Simulation summary

Calculations on GaY₃C (210) (#221) with r²SCAN yield a surface energy of 1.44 J/m2. With PET-OMAD-S (machine-learned potential), we obtain for TaTiGeSi₃ (100) (#5) (6.4 Å film) a surface energy of 2.06 J/m2.